First-principles data

Task: estimate the spin-polarised G₀W₀@r²SCAN (with PBEsol+U's spin-orbit coupling added) result for triclinic Ni2 O4 Sr1 in P1̄ (start: r²SCAN).
Answer: conduction band edge spin splitting (r2SCAN+G0W0 with SOC) 0.00 eV and energy of the lowest unoccupied d level above the conduction band minimum (G0W0 on r2SCAN, with SOC) 0.00 eV